Simulation summary

Ba3MgSi2O8 (P-3), electrons; r²SCAN+SOC; maximum PF/τ at 300 K 10 ×10¹⁰ W/(m K² s); maximum PF/τ at 600 K 25 ×10¹⁰ W/(m K² s); maximum PF/τ at 900 K 31 ×10¹⁰ W/(m K² s)
Sr₅Si₃ (I4/mcm), free carriers (electrons); HSE06+SOC; maximum PF/τ at 300 K 3.9 ×10¹⁰ W/(m K² s); maximum PF/τ at 600 K 10 ×10¹⁰ W/(m K² s); maximum PF/τ at 900 K 15 ×10¹⁰ W/(m K² s)
ZnC₂O₄N₄H₆ (Pc), free carriers (electrons); HSE06+SOC; maximum PF/τ at 300 K 7.7 ×10¹⁰ W/(m K² s); maximum PF/τ at 600 K 15 ×10¹⁰ W/(m K² s); maximum PF/τ at 900 K 18 ×10¹⁰ W/(m K² s)
SnZnSbP (Cc), free carriers (electrons); HSE06+SOC; maximum PF/τ at 300 K 16 ×10¹⁰ W/(m K² s); maximum PF/τ at 600 K 53 ×10¹⁰ W/(m K² s); maximum PF/τ at 900 K 96 ×10¹⁰ W/(m K² s)
MoBaO₄ (I4₁/amd), p-type conduction; r²SCAN+SOC; maximum PF/τ at 300 K 24 ×10¹⁰ W/(m K² s); maximum PF/τ at 600 K 32 ×10¹⁰ W/(m K² s); maximum PF/τ at 900 K 31 ×10¹⁰ W/(m K² s)
HgBeTe2 (Cm), holes; r²SCAN+SOC (remark: The undoped crystal's own electrons and holes change the coefficient by 10 μV/K or more up to 10¹⁸ per cm³ at 900 K, and the second set's often at heavier doping and lower temperature too. Those values hang on the gap, and on giving electrons and holes the same relaxation time. r2SCAN usually makes a gap too narrow. HSE06 gives these bands a gap of 1.37 eV); peak thermoelectric power factor per relaxation time at 300 K for a thermopower magnitude of 100 μV/K or more 3.1 ×10¹⁰ W/(m K² s); peak thermoelectric power factor per relaxation time at 600 K for a thermopower magnitude of 100 μV/K or more 14 ×10¹⁰ W/(m K² s)
ilmenite SnZnO₃, free carriers (electrons); r²SCAN+SOC; maximum PF/τ at 300 K 2.0 ×10¹⁰ W/(m K² s); maximum PF/τ at 600 K 5.4 ×10¹⁰ W/(m K² s); maximum PF/τ at 900 K 9.7 ×10¹⁰ W/(m K² s)
SnGeO₄ (Cmmm), p-type conduction; HSE06+SOC; maximum PF/τ at 300 K 4.6 ×10¹⁰ W/(m K² s); maximum PF/τ at 600 K 13 ×10¹⁰ W/(m K² s); maximum PF/τ at 900 K 24 ×10¹⁰ W/(m K² s)
kesterite SnZnCu₂Se₄ (I-4), p-type conduction; r²SCAN+SOC (remark: The undoped crystal's own electrons and holes change the coefficient by 10 μV/K or more up to 10¹⁹ per cm³ at 300 K, up to 10²⁰ at 600 K and up to 10²⁰ at 900 K, and the second set's often at heavier doping and lower temperature too. Those values, of which some even have their sign reversed, hang on the gap, and on giving electrons and holes the same relaxation time. r2SCAN usually makes a gap too narrow. HSE06 gives these bands a gap of 0.75 eV); peak thermoelectric power factor per relaxation time at 300 K for a thermopower magnitude of 100 μV/K or more 13 ×10¹⁰ W/(m K² s)
VInO₄-V, free carriers (electrons); HSE06+SOC; maximum PF/τ at 300 K 10 ×10¹⁰ W/(m K² s); maximum PF/τ at 600 K 23 ×10¹⁰ W/(m K² s); maximum PF/τ at 900 K 31 ×10¹⁰ W/(m K² s)
Cd₂RuC₆N₆ (P-31m), p-type conduction; r²SCAN+SOC; maximum PF/τ at 300 K 8.9 ×10¹⁰ W/(m K² s); maximum PF/τ at 600 K 17 ×10¹⁰ W/(m K² s); maximum PF/τ at 900 K 19 ×10¹⁰ W/(m K² s)
Zn₂TeSe (P-4m2), free carriers (electrons); HSE06+SOC; peak thermoelectric power factor per relaxation time at 600 K for a thermopower magnitude of 100 μV/K or more 4.0 ×10¹⁰ W/(m K² s); peak thermoelectric power factor per relaxation time at 900 K for a thermopower magnitude of 100 μV/K or more 7.9 ×10¹⁰ W/(m K² s)